* CaMnO₂ (R3̄m): r2SCAN+U conduction-band density-of-states effective mass 0.38 m0, effective density of states in the conduction band at 300 K 5.8e+18 cm⁻³, separation between the lowest conduction band and the next one of the same spin 0.34 eV, hole effective mass m_h* 6.4 m0, hole density-of-states effective mass 6.9 m0, valence band effective density of states N_v at 300 K 4.5e+20 cm⁻³
* RbAgThSe3 (Cmcm): r2SCAN+rVV10 shifted to the HSE06 gap photon energy at which the direct absorption coefficient reaches 1 μm⁻¹ 3.07 eV, theoretical absorption onset energy minus bandgap 0.30 eV, photon energy at which the direct absorption coefficient reaches 10 μm⁻¹ 3.55 eV, α_dir(589 nm) 0.00 per μm, maximum theoretical PV efficiency for a 0.5-micrometer-thick absorber (direct absorption only) 4.2 %